First-principles data

Compound & Space group & System & Theory & d_max from Co to its first coordination shell [Å] & Relative volume change [%] \\
\hline
CoNiB2 & Amm2 & at 4 GPa & r²SCAN & 2.126 & -1.308 \\